DFT results

Within MACE-MPA-0 (machine-learned potential), Pd2Co3In3 (P-62m) is found to have a cell volume of 136.6 Å³ and a number of atoms in the cell of 8.